PtAuF₆ (#2) by r2SCAN meta-GGA -> hydrostatic pressure coefficient of the energy gap -1.8 meV/GPa, calculated change in band gap per unit volumetric strain 0.06 eV, calculated direct band gap deformation potential ∂Eg,dir/∂ln V -0.25 eV, log-log slope of magnetic moment versus volume 0.04, hydrostatic bulk modulus 35.5 GPa
Pt₂InGa₃ (#26) by r2SCAN meta-GGA -> Pt 5d electron count per atom (filled states) 8.9, DOS-weighted average of E − EF over occupied Pt 5d states -4.10 eV, In 5s electron count per atom (filled states) 1.1, DOS-weighted average of E − EF over occupied In 5s states -6.02 eV, In 5p electron count per atom (filled states) 1.9, DOS-weighted average of E − EF over occupied In 5p states -4.46 eV
(1 2 1)-oriented MnVO₄ surface (#63) by r2SCAN meta-GGA -> specific surface energy 0.58 J/m²
Ti₆C₂N (#136) by r2SCAN meta-GGA -> bulk modulus B0 202 GPa
Cs₂PdI₂Cl₂ (#65) by HSE06 hybrid DFT -> calculated VBM–CBM gap 2.16 eV
TlFeS₂ (#12) by r2SCAN shifted to the HSE06 gap -> refractive index at 589 nm for light polarized at 24° to a 2.87, n (λ = 589 nm, E at 52° to c) 2.96, index of refraction along b at a wavelength of 589 nm 3.21
LuNi₀.₂₅Co₀.₇₅O₃ (#62), substitutionally disordered alloy by r2SCAN+U -> mean magnitude of ms(Ni) inside atomic spheres 1.12 Bohr magnetons
L12 NbRu₃ by SCAN+rVV10 -> density of electronic states g(E) within roughly 0.2 eV on either side of the Fermi level 0.991 states/eV per atom, average band velocity magnitude at EF 5.264 10⁵ m/s